- Dy2PdGe6 (Cmce): DFT-r2SCAN V/N 20 Å³ per atom
- V7Cr (I4/mmm): PET-OMat-S (machine-learned potential) V/N 13 Å³ per atom
- ordered Cd0.25Mg0.75O (Cmmm): DFT (LDA) V/N 10 Å³ per atom
- Hg4Te2SeS (I-42m): r²SCAN+rVV10 V/N 31 Å³ per atom